compound; symmetry; case; method; remark; electron effective mass [mₑ]
zirconium(IV) nitride; R-3m; -; DFT (r2SCAN); -; 0.82
KCeTe4; P4/nbm; -; r2SCAN+rVV10; -; 1.60
C3H15Mo3N3S4; P-1; -; r2SCAN+rVV10; -; 12.00
Ca4BiSe2I; I4/mmm; -; DFT (r2SCAN); -; 0.34
ZnAl4As4S; R3m; -; DFT (r2SCAN); -; 0.34
CsGaF4; P4/mmm; -; DFT (r2SCAN); -; 0.53
CaZnAsI; R-3m; -; rev-vdW-DF2; -; 0.12
LiCuI2; I-42d; -; r2SCAN+rVV10; -; 0.29
FeScIrO6; P-31c; -; r2SCAN+U; -; 0.99
C3H3N7S3; P-1; at 3 GPa; rVV10; doubtful: the cell isn't fully relaxed; 0.85
PaMnH6; R-3m; -; DFT (r2SCAN); -; 4.20
RbScGeS4; P21/m; -; r2SCAN+rVV10; -; 1.10
MgMnF4; Cmmm; -; r2SCAN+U; -; 0.53
MgCd6Te7; R3m; -; vdW-DF2; -; 0.06
La3H2FCl6; Cm; -; r2SCAN+rVV10; doubtful; 6.61
C20H12F2N4O4; Cc; -; DFT (LDA); doubtful: the cells may differ in a second way, such as a distortion that only some of them made, so their differences needn't come from the stated change; 5.32
NaCuMnTe2; P3m1; -; BEEF-vdW; doubtful; 2.21
Rb3K3OTe2; Fmm2; -; MS0; -; 0.35
AgNi2GaF8; Cmmm; -; r2SCAN+U; -; 0.50
AuAlSiSe4; I-4; -; HISS; -; 0.21
KCON5; P21/c; -; DFT (r2SCAN); -; 8.10
LaAuS2; Pnnm; -; r2SCAN+D3(BJ); -; 0.39
sodium phosphide; Pm-3m; -; TASK; -; 0.35
BiGa2SbO8; Cmmm; -; DFT (r2SCAN); -; 0.19